Calculated properties

At the r2SCAN+rVV10 level, Y8AuSb3Te4 (space group R-3m) shows a net spin moment of 0.06 μB per atom.